DFT results

r²SCAN+U predicts that monoclinic MoSrF₅ (C2/c) has an E above hull of 25 meV/atom and a D_calc of 3.76 g cm⁻³.
DFT (r2SCAN) predicts that trigonal CrCsTe₂O₈ (P-3) has an E above hull of 177 meV/atom, a cohesive energy Ec of 3.98 eV atom⁻¹, a D_calc of 4.36 g cm⁻³ and an energy of formation including the spin-orbit interaction of -1.351 eV atom⁻¹.
DFT (r2SCAN) predicts that Ga₅Nd₃O₁₂ garnet (remark: 4f levels left out) has an E above hull of 0.0 meV/atom and a D_calc of 6.57 g cm⁻³. In experiments on Ga5Nd3O12 (Ia-3d), the density is 6.614 g/cm³ (garnet, cubic, 293 K, X-ray).
r²SCAN+U gives orthorhombic CoSr₂RbO₄ (Cmcm) an E above hull of 21 meV/atom and a D_calc of 4.56 g cm⁻³.
DFT (r2SCAN) gives trigonal Cs₂SeF₆ (P-3m1) an E above hull of 0.0 meV/atom, a cohesive energy Ec of 3.42 eV atom⁻¹ and a D_calc of 4.45 g cm⁻³.
DFT (r2SCAN) gives trigonal TlCsSeO₃ (P-3m1) an E above hull of 6 meV/atom, a cohesive energy Ec of 3.55 eV atom⁻¹, a D_calc of 5.77 g cm⁻³ and an energy of formation including the spin-orbit interaction of -1.216 eV atom⁻¹.
r²SCAN+rVV10 predicts that triclinic InZnCl₃ (P1) has an E above hull of 11 meV/atom, a cohesive energy Ec of 2.90 eV atom⁻¹ and a D_calc of 3.61 g cm⁻³.
r²SCAN+rVV10 predicts that rhombohedral PuNa₄Sb₃Te₈ (R-3m) has an E above hull of 7 meV/atom, a cohesive energy Ec of 3.02 eV atom⁻¹, a D_calc of 5.67 g cm⁻³ and an energy of formation including the spin-orbit interaction of -0.718 eV atom⁻¹.
r²SCAN+rVV10 predicts that monoclinic In₂CaI₈ (C2/m) has an E above hull of 29 meV/atom, a cohesive energy Ec of 2.66 eV atom⁻¹, a D_calc of 4.49 g cm⁻³ and an energy of formation including the spin-orbit interaction of -0.909 eV atom⁻¹.
r²SCAN+U predicts that trigonal MnNi₂F₆ (P-31m) has an E above hull of 7 meV/atom and a D_calc of 4.53 g cm⁻³.
r²SCAN+rVV10 predicts that Ge2As2Te5 (P-3m1) has an E above hull of 30 meV/atom, a cohesive energy Ec of 2.98 eV atom⁻¹, a D_calc of 6.31 g cm⁻³ and an energy of formation including the spin-orbit interaction of 0.000 eV atom⁻¹. Experimentally, it has a density of 6.3 g/cm³ (trigonal, X-ray density).
DFT (r2SCAN) gives monoclinic Pb₄B₂O₁₀S (P2₁/c) an E above hull of 2 meV/atom, a cohesive energy Ec of 5.04 eV atom⁻¹, a D_calc of 6.91 g cm⁻³ and an energy of formation including the spin-orbit interaction of -1.729 eV atom⁻¹. In the lab, it shows a density of 7 g/cm³ (monoclinic, X-ray density).
DFT (r2SCAN) gives TlBeB3O6 (Pna21) an E above hull of 0.0 meV/atom, a cohesive energy Ec of 6.23 eV atom⁻¹, a D_calc of 4.27 g cm⁻³ and an energy of formation including the spin-orbit interaction of -2.441 eV atom⁻¹.
DFT (r2SCAN) predicts that AlZrSbO6 (P42nm) has an E above hull of 60 meV/atom, a cohesive energy Ec of 5.94 eV atom⁻¹, a D_calc of 5.59 g cm⁻³ and an energy of formation including the spin-orbit interaction of -2.726 eV atom⁻¹.
r²SCAN+rVV10 gives monoclinic C₈H₁₂MnN₁₀O₂ (Cc) an E above hull of 203 meV/atom, a cohesive energy Ec of 4.65 eV atom⁻¹ and a D_calc of 1.74 g cm⁻³.
r²SCAN+rVV10 predicts that K3Y3TeS8 (R-3m) has an E above hull of 12 meV/atom, a cohesive energy Ec of 4.61 eV atom⁻¹, a D_calc of 3.16 g cm⁻³ and an energy of formation including the spin-orbit interaction of -1.750 eV atom⁻¹.
r²SCAN+U gives triclinic Np₂RbCs₂O₇ (P-1) an E above hull of 34 meV/atom and a D_calc of 6.91 g cm⁻³.
r²SCAN+U+rVV10 predicts that monoclinic molybdenum(V) fluoride (C2/m) has an E above hull of 0.0 meV/atom and a D_calc of 3.96 g cm⁻³. Measurements on MoF5 (C2/m) find a density of 3.5 g/cm³ (monoclinic, 298 K).
r²SCAN+rVV10 gives monoclinic AgBaAsS₃ (C2/m) an E above hull of 61 meV/atom, a cohesive energy Ec of 3.89 eV atom⁻¹ and a D_calc of 4.63 g cm⁻³.
r²SCAN+rVV10 gives monoclinic C₁₀H₈N₁₂O₂Zn₂ (C2/c) an E above hull of 204 meV/atom, a cohesive energy Ec of 4.91 eV atom⁻¹ and a D_calc of 2.24 g cm⁻³.
DFT (r2SCAN) predicts that orthorhombic LaCaON (Pmma) has an E above hull of 129 meV/atom, a cohesive energy Ec of 5.66 eV atom⁻¹ and a D_calc of 4.53 g cm⁻³.
r²SCAN+rVV10 predicts that triclinic C₁₈H₁₄N₄O₃ (P-1) has an E above hull of 328 meV/atom, a cohesive energy Ec of 5.14 eV atom⁻¹ and a D_calc of 1.47 g cm⁻³.
r²SCAN+rVV10 gives triclinic C₄H₇N₈NaO₃ (P-1) an E above hull of 183 meV/atom, a cohesive energy Ec of 4.54 eV atom⁻¹ and a D_calc of 1.83 g cm⁻³.
DFT (r2SCAN) gives monoclinic SnHfF₆ (C2/m) an E above hull of 75 meV/atom, a cohesive energy Ec of 5.24 eV atom⁻¹, a D_calc of 4.16 g cm⁻³ and an energy of formation including the spin-orbit interaction of -3.369 eV atom⁻¹.
r²SCAN+rVV10 predicts that triclinic C₈H₆O₄S₂W (P-1) has an E above hull of 344 meV/atom, a cohesive energy Ec of 5.19 eV atom⁻¹, a D_calc of 2.52 g cm⁻³ and an energy of formation including the spin-orbit interaction of -0.346 eV atom⁻¹.
r²SCAN+rVV10 predicts that SrHBr3 (Pna21) has an E above hull of 28 meV/atom, a cohesive energy Ec of 3.28 eV atom⁻¹ and a D_calc of 3.95 g cm⁻³.
r²SCAN+rVV10 gives trigonal NpHgGeI₆ (P312) an E above hull of 129 meV/atom, a cohesive energy Ec of 2.71 eV atom⁻¹, a D_calc of 5.39 g cm⁻³ and an energy of formation including the spin-orbit interaction of -0.638 eV atom⁻¹.
DFT (r2SCAN) gives monoclinic SmNa₂SbS₄ (P2/m) (remark: 4f levels left out) an E above hull of 30 meV/atom, a D_calc of 3.98 g cm⁻³ and an energy of formation including the spin-orbit interaction of -1.423 eV atom⁻¹.
DFT (r2SCAN) gives tetragonal AgLi₂SbS₄ (I-4) an E above hull of 10 meV/atom, a cohesive energy Ec of 3.27 eV atom⁻¹, a D_calc of 3.40 g cm⁻³ and an energy of formation including the spin-orbit interaction of -0.714 eV atom⁻¹.
DFT (r2SCAN) gives triclinic MgCu₆La₄S₁₀ (P-1) an E above hull of 5 meV/atom, a cohesive energy Ec of 4.84 eV atom⁻¹ and a D_calc of 5.22 g cm⁻³.
DFT (r2SCAN) predicts that orthorhombic CuNd₂RbS₄ (Cmcm) (remark: 4f levels left out) has an E above hull of 0.0 meV/atom and a D_calc of 4.64 g cm⁻³.
r²SCAN+U predicts that Ruddlesden-Popper Cu₂K₃F₇ has an E above hull of 18 meV/atom and a D_calc of 3.63 g cm⁻³.